{"compound": "orthorhombic GaLiCl3", "space_group": "Pnma", "method": "DFT-r2SCAN", "mean phonon frequency (Li) [cm-1]": 193, "mean phonon frequency (Ga) [cm-1]": 182, "mean phonon frequency (Cl) [cm-1]": 162}
{"compound": "MnZn2CoSe4", "space_group": "P-42m", "system": "+1.5% uniaxial strain along [001], other dimensions held", "method": "DFT-HSE06", "theoretical band gap [eV]": 1.9}
{"compound": "I41/a BaAu2O4(100) on Pmn21 Cu2HgSiS4(110)", "method": "r²SCAN+rVV10", "work of separation [J/m²]": 1.55, "shortest distance across [Å]": 1.63, "interface dipole [eV]": 1.03}
{"compound": "germanium/In0.125Al0.5Ga0.375As interface, (110) orientation, at the in-plane lattice constant of Ge", "method": "HSE06 + spin-orbit coupling", "hole barrier from the first layer into the second [eV]": 0.815, "theoretical first layer's gap [eV]": 0.716, "theoretical second layer's gap [eV]": 1.816}